RuFe3Cd4 (P4/mmm) / PET-OMat-S (machine-learned potential) / volume of the conventional unit cell (Z = 1) 132.3 Å³ / volume per atom 16.54 Å³
Co₃OsAl₄ (Im3̄m) / PET-OMAD-S (machine-learned potential) / volume of the conventional unit cell (Z = 2) 190.4 Å³ / volume per atom 11.90 Å³
As₂OSe₂ (C2/m) / MACE-MPA-0+D3(BJ) (machine-learned potential) / volume of the conventional unit cell (Z = 4) 421.4 Å³ / volume per atom 21.07 Å³
RuIrO₄ (Cmmm) / r2SCAN / volume of the conventional unit cell (Z = 2) 126.2 Å³